DFT results

NaIr2O6 (P-31m) / DFT (PBEsol) / conventional cell volume (9 atoms): 116.9 Å³
Sn7GeO8 (Cm) / vdW-DF-C09 (remark: doubtful: it relaxed to a cell whose proportions differ from the given one's by over 8%) / conventional cell volume: 530.8 Å³ / number of formula units Z: 2 / volume per atom: 16.59 Å³